DFT results

Se2Te (C2, #5)
functional: r²SCAN+rVV10
energy above hull: 0.0 meV/atom
cohesive energy: 2.65 eV/atom
density: 5.49 g/cm³
formation energy with spin-orbit coupling: -0.014 eV/atom

BaCu2Te2 (I4/mmm, #139)
functional: r²SCAN+rVV10
energy above hull: 66 meV/atom
cohesive energy: 3.92 eV/atom
density: 6.80 g/cm³
formation energy with spin-orbit coupling: -0.810 eV/atom

Ba2CoO6Pa (Fm-3m, #225)
functional: r²SCAN+U
energy above hull: 0.0 meV/atom
density: 7.83 g/cm³
formation energy with spin-orbit coupling: -3.029 eV/atom

BaCe2CuS5 (I4/mcm, #140)
functional: r2SCAN meta-GGA
energy above hull: 0.0 meV/atom
cohesive energy: 5.20 eV/atom
density: 5.25 g/cm³

NbO12P3Sn (R3c, #161)
functional: r2SCAN meta-GGA
energy above hull: 0.0 meV/atom
cohesive energy: 5.60 eV/atom
density: 3.38 g/cm³
formation energy with spin-orbit coupling: -2.430 eV/atom

AsCSc4 (C2/c, #15)
functional: r2SCAN meta-GGA
energy above hull: 93 meV/atom
cohesive energy: 5.19 eV/atom
density: 3.82 g/cm³

ordered Mg0.5Zn0.5Te (Pnma, #62)
functional: r²SCAN+rVV10
energy above hull: 144 meV/atom
cohesive energy: 2.76 eV/atom
density: 4.02 g/cm³
formation energy with spin-orbit coupling: -0.629 eV/atom

C2CuO6Tl2 (P21/c, #14)
functional: r2SCAN meta-GGA
energy above hull: 0.0 meV/atom
cohesive energy: 4.88 eV/atom
density: 6.21 g/cm³
formation energy with spin-orbit coupling: -1.186 eV/atom
measured: density 6.21 g/cm³ (single crystal)

C3H6BiN9O (P21/c)
functional: r²SCAN+rVV10
energy above hull: 388 meV/atom
cohesive energy: 4.20 eV/atom
density: 2.92 g/cm³
formation energy with spin-orbit coupling: 0.112 eV/atom

I3KNaTl (P21/m, #11)
functional: r²SCAN+rVV10
energy above hull: 74 meV/atom
cohesive energy: 2.68 eV/atom
density: 4.49 g/cm³
formation energy with spin-orbit coupling: -1.187 eV/atom

K3Cr(O2)4 (I-42m)
functional: r2SCAN meta-GGA
energy above hull: 220 meV/atom
cohesive energy: 3.67 eV/atom
density: 2.92 g/cm³
measured: density 2.89 g/cm³ (tetragonal)

ordered Sr0.625Ca0.375 (Cmmm, #65)
functional: r2SCAN meta-GGA
energy above hull: 28 meV/atom
cohesive energy: 1.88 eV/atom
density: 2.26 g/cm³

ClHgInS (R3m, #160)
functional: r²SCAN+rVV10
energy above hull: 77 meV/atom
cohesive energy: 2.68 eV/atom
density: 5.89 g/cm³
formation energy with spin-orbit coupling: -0.713 eV/atom

CeLiSeTe (R3m, #160)
functional: r²SCAN+rVV10
energy above hull: 26 meV/atom
cohesive energy: 4.49 eV/atom
density: 5.28 g/cm³
formation energy with spin-orbit coupling: -1.694 eV/atom

CuGaCrO4 (P4122)
functional: r²SCAN+U
energy above hull: 40 meV/atom
density: 5.79 g/cm³

dolomite-type B2BaO6Ti (R-3, #148)
functional: r2SCAN meta-GGA
energy above hull: 0.0 meV/atom
cohesive energy: 6.67 eV/atom
density: 4.18 g/cm³

C19H17BrO2 (P-1, #2)
functional: r²SCAN+rVV10
energy above hull: 188 meV/atom
cohesive energy: 5.06 eV/atom
density: 1.56 g/cm³

CH2N4O (P41212, #92)
functional: r²SCAN+rVV10
energy above hull: 272 meV/atom
cohesive energy: 4.48 eV/atom
density: 1.81 g/cm³

C8H24Cl2CuN4O8 (P-1, #2)
functional: r²SCAN+rVV10
energy above hull: 528 meV/atom
cohesive energy: 3.76 eV/atom
density: 1.84 g/cm³

AgCaS4Ta (Cmcm, #63)
functional: r²SCAN+rVV10
energy above hull: 78 meV/atom
cohesive energy: 4.93 eV/atom
density: 4.37 g/cm³
formation energy with spin-orbit coupling: -1.212 eV/atom

Cl14HfNa (P1, #1)
functional: r²SCAN+rVV10
energy above hull: 88 meV/atom
cohesive energy: 2.62 eV/atom
density: 2.52 g/cm³
formation energy with spin-orbit coupling: -0.985 eV/atom

MoO6TiV2 (R3, #146)
functional: r²SCAN+U
energy above hull: 12 meV/atom
density: 5.28 g/cm³

C15H15N5O3Zn (P-1, #2)
functional: r²SCAN+rVV10
energy above hull: 181 meV/atom
cohesive energy: 4.96 eV/atom
density: 1.64 g/cm³

Hg2O2HBr (Cmmm)
functional: r2SCAN meta-GGA
energy above hull: 45 meV/atom
cohesive energy: 2.28 eV/atom
density: 7.34 g/cm³
formation energy with spin-orbit coupling: -0.565 eV/atom